DFT results

We ran r2SCAN+rVV10 on MgZnSe2 (space group I-42d) and found that its constant-volume heat capacity (Cv, 50 K) is 30.4 J/(mol K), its constant-volume heat capacity (Cv, 100 K) is 60.8 J/(mol K), its constant-volume heat capacity (Cv, 200 K) is 85.6 J/(mol K), its constant-volume heat capacity (Cv, 298 K) is 92.8 J/(mol K), its constant-volume heat capacity (Cv, 600 K) is 98.0 J/(mol K) and its constant-volume heat capacity (Cv, 1000 K) is 99.2 J/(mol K).

We ran PBEsol+DMFT on SnMo<sub>2</sub>WS<sub>8</sub> (space group Pm, No. 6) and found that its electronic specific-heat coefficient γ is 3.46 mJ/(mol K²).

When Sc<sub>3</sub>Se<sub>5</sub> (space group C2/m, No. 12) is calculated with PET-MAD, harmonic, at constant volume, on a structure that the potential relaxed and DFT didn't, the lattice specific heat C<sub>v</sub> at 298 K (harmonic phonons, ML potential) is 189.6 J/(mol K).

We ran r²SCAN on Fe<sub>2</sub>Ba<sub>2</sub>OS<sub>2</sub>F<sub>2</sub> (space group I4/mmm, No. 139) and found that its phonon entropy S<sub>ph</sub>(50 K) is 26.1 J/(mol K), its phonon entropy S<sub>ph</sub>(100 K) is 88.2 J/(mol K), its phonon entropy S<sub>ph</sub>(200 K) is 198.9 J/(mol K), its phonon entropy S<sub>ph</sub>(298 K) is 278.1 J/(mol K), its phonon entropy S<sub>ph</sub>(600 K) is 428.4 J/(mol K) and its phonon entropy S<sub>ph</sub>(1000 K) is 540.9 J/(mol K).

When SiMgPO<sub>x</sub> glass (Si:Mg:P = 84:10:6) is calculated with r2SCAN+rVV10 (remark: a learned potential made the glass), the vibrational entropy at 300 K is 1.71 k_B per atom and the E<sub>ZPE</sub> is 103 meV atom⁻¹.

When AgTiGe<sub>2</sub> (space group P4/nmm, No. 129) is calculated with PBEsol+DMFT, the electronic specific-heat coefficient γ is 4.956 mJ/(mol K²).

When Mn3Ta2S8 (space group Pbam) is calculated with r²SCAN, the energy above the hull (EAH) is 67 meV atom⁻¹, the cohesive energy is 4.81 eV per atom, the N(E<sub>F</sub>) is 0.21 per eV per atom, the unenhanced Sommerfeld coefficient γ is 6.4 mJ/(mol K²), the D<sub>calc</sub> is 4.92 g/cm³ and the formation energy with SOC is -1.016 eV per atom.

When CaCN2 (space group C2/m) is calculated with PET-OMAD-S (machine-learned potential), the isotropically averaged linear thermal expansion coefficient (TEC) at 300 K is 8.666 10⁻⁶/K, the mode-averaged Grüneisen parameter at T = 300 K is 0.859, the heat capacity at 300 K under constant pressure is 69.36 J/(mol K) and the third-law entropy at 298.15 K is 72.68 J/(mol K). In the lab, CaCN2 (F5_1, R-3m) shows a heat capacity of 83.2 J/(mol K) (298 K) and a standard entropy of 81.6 J/(mol K) (298 K).

When Ti<sub>5</sub>Ge<sub>2</sub>Sb (space group I4/mcm, No. 140) is calculated with r²SCAN, the energy above the hull (EAH) is 26 meV atom⁻¹, the cohesive energy is 4.89 eV per atom, the N(E<sub>F</sub>) is 0.93 per eV per atom, the unenhanced Sommerfeld coefficient γ is 17.52 mJ/(mol K²), the D<sub>calc</sub> is 6.22 g/cm³ and the formation energy with SOC is -0.677 eV per atom.

When Zn<sub>2</sub>Ca<sub>3</sub>Ge<sub>4</sub> (space group C2/m, No. 12) is calculated with r²SCAN, the energy above the hull (EAH) is 47 meV atom⁻¹, the cohesive energy is 3.30 eV per atom, the N(E<sub>F</sub>) is 0.17 per eV per atom, the unenhanced Sommerfeld coefficient γ is 3.69 mJ/(mol K²) and the D<sub>calc</sub> is 4.72 g/cm³.

We ran r²SCAN on Ni2Rh3Pt4 (space group C2/m) and found that its energy above the hull (EAH) is 30 meV atom⁻¹, its cohesive energy is 5.42 eV per atom, its N(E<sub>F</sub>) is 1.16 per eV per atom, its unenhanced Sommerfeld coefficient γ is 24.66 mJ/(mol K²), its D<sub>calc</sub> is 15.98 g/cm³ and its formation energy with SOC is -0.052 eV per atom.

When SmPd₂As₂ (space group I4/mmm, #139) is calculated with r²SCAN, the energy above the hull (EAH) is 57 meV atom⁻¹, the N(E<sub>F</sub>) is 0.27 per eV per atom, the unenhanced Sommerfeld coefficient γ is 3.20 mJ/(mol K²) and the D<sub>calc</sub> is 9.08 g/cm³.

We ran r²SCAN on LaPdZn2 (space group Cmcm) and found that its energy above the hull (EAH) is 0.0 meV atom⁻¹, its cohesive energy is 3.36 eV per atom, its N(E<sub>F</sub>) is 0.45 per eV per atom, its unenhanced Sommerfeld coefficient γ is 4.24 mJ/(mol K²) and its D<sub>calc</sub> is 7.85 g/cm³.

We ran r²SCAN on Ir<sub>2</sub>MoGe<sub>3</sub> (space group Pmc2<sub>1</sub>, No. 26) and found that its energy above the hull (EAH) is 99 meV atom⁻¹, its cohesive energy is 5.46 eV per atom, its N(E<sub>F</sub>) is 0.76 per eV per atom, its unenhanced Sommerfeld coefficient γ is 10.68 mJ/(mol K²), its D<sub>calc</sub> is 12.32 g/cm³ and its formation energy with SOC is -0.196 eV per atom.

When ZnWGeO<sub>x</sub> glass (Zn:W:Ge = 68:20:12) is calculated with r2SCAN+rVV10 (remark: a learned potential made the glass), the vibrational entropy at 300 K is 2.71 k_B per atom and the E<sub>ZPE</sub> is 66.1 meV atom⁻¹.

We ran PBEsol+DMFT on AlCo<sub>2</sub>W (space group Fm-3m, No. 225) and found that its electronic specific-heat coefficient γ is 30.124 mJ/(mol K²).